According to SevenNet-0 (machine-learned potential), NaCl-type tin arsenide has a volume of the conventional unit cell (Z = 4) of 198.0 Å³. According to GGA-PBEsol, orthorhombic Pd6AuIn5 in Immm has a volume of the conventional unit cell (24 atoms) of 404.7 Å³.